[r²SCAN] Ca3RhGa2 (Pnma): states at the Fermi level per eV per atom of its element (Ca 3d) = 0.34, states at the Fermi level per eV per atom of its element (Rh 4d) = 0.46, states at the Fermi level per eV per atom of its element (Ga 4s) = 0.035, states at the Fermi level per eV per atom of its element (Ga 4p) = 0.87
[r²SCAN+U+rVV10] Au2VBr6 (C2/c, no. 15): states at the Fermi level per eV per atom of its element (Au 5d) = 0.24, states at the Fermi level per eV per atom of its element (V 3d) = 1.07, states at the Fermi level per eV per atom of its element (Br 4p) = 0.17
[r²SCAN] Sc2Pd2In (Immm, no. 71): states at the Fermi level per eV per atom of its element (Sc 3d) = 0.73, states at the Fermi level per eV per atom of its element (Pd 4d) = 0.21, states at the Fermi level per eV per atom of its element (In 5s) = 0.020, states at the Fermi level per eV per atom of its element (In 5p) = 0.65
[r²SCAN+rVV10] Ca2CuZn (R3m): states at the Fermi level per eV per atom of its element (Ca 3d) = 0.53, states at the Fermi level per eV per atom of its element (Cu 3d) = 0.061, states at the Fermi level per eV per atom of its element (Zn 3d) = 0.006
[r²SCAN] Li3Ag4Zn2 (P-3m1, no. 164): states at the Fermi level per eV per atom of its element (Ag 4d) = 0.038, states at the Fermi level per eV per atom of its element (Zn 3d) = 0.005
[r²SCAN] Cs4AgAuF (P21/m, no. 11): states at the Fermi level per eV per atom of its element (Ag 4d) = 0.003, states at the Fermi level per eV per atom of its element (Au 5d) = 0.008, states at the Fermi level per eV per atom of its element (F 2p) = 0.023
[r²SCAN] Ca2Au4ZnGa3 (P-4m2, no. 115): states at the Fermi level per eV per atom of its element (Ca 3d) = 0.50, states at the Fermi level per eV per atom of its element (Au 5d) = 0.10, states at the Fermi level per eV per atom of its element (Zn 3d) = 0.008, states at the Fermi level per eV per atom of its element (Ga 4s) = 0.051, states at the Fermi level per eV per atom of its element (Ga 4p) = 0.64
[r²SCAN] Nb5Cu (Cmmm, no. 65): states at the Fermi level per eV per atom of its element (Nb 4d) = 1.03, states at the Fermi level per eV per atom of its element (Cu 3d) = 0.24
[r²SCAN] PrPdCd (P-62m): states at the Fermi level per eV per atom of its element (Pr 5d) = 1.14, states at the Fermi level per eV per atom of its element (Pd 4d) = 0.15, states at the Fermi level per eV per atom of its element (Cd 4d) = 0.009
[r²SCAN] Fe3Ge (Pmmn, no. 59): states at the Fermi level per eV per atom of its element (Fe 3d) = 0.47, states at the Fermi level per eV per atom of its element (Ge 4s) = 0.051, states at the Fermi level per eV per atom of its element (Ge 4p) = 0.25
[r²SCAN] Ca4RhCu (C2/c, no. 15): states at the Fermi level per eV per atom of its element (Ca 3d) = 0.39, states at the Fermi level per eV per atom of its element (Rh 4d) = 0.18, states at the Fermi level per eV per atom of its element (Cu 3d) = 0.037
[r²SCAN] CaCuAl (Pnma, no. 62): states at the Fermi level per eV per atom of its element (Ca 3d) = 0.25, states at the Fermi level per eV per atom of its element (Cu 3d) = 0.054, states at the Fermi level per eV per atom of its element (Al 3p) = 0.41